Simulation summary

r2SCAN gives HfTaC (space group Pnma) an energy above the hull (EAH) of 74 meV per atom, an E_coh per atom of 7.99 eV atom⁻¹, a N(E_F) of 0.46 per eV per atom, a γ_band of 3.24 mJ/(mol K²), a density of 13.77 g/cc and a ΔE_f with SOC of -0.685 eV atom⁻¹.
r2SCAN gives Ca3Mg2Ga4 (space group C2/m) an energy above the hull (EAH) of 40 meV per atom, an E_coh per atom of 2.76 eV atom⁻¹, a N(E_F) of 0.39 per eV per atom, a γ_band of 8.19 mJ/(mol K²) and a density of 3.44 g/cc.
r2SCAN gives Mo15Se19 (space group P6_3/m) an energy above the hull (EAH) of 47 meV per atom, an E_coh per atom of 4.48 eV atom⁻¹, a N(E_F) of 0.50 per eV per atom, a γ_band of 39.8 mJ/(mol K²) and a density of 6.17 g/cc.
r2SCAN predicts that Ta14WMo (space group P4/mmm) has an energy above the hull (EAH) of 24 meV per atom, an E_coh per atom of 7.84 eV atom⁻¹, a N(E_F) of 1.13 per eV per atom, a γ_band of 42.4 mJ/(mol K²), a density of 16.49 g/cc and a ΔE_f with SOC of -0.029 eV atom⁻¹.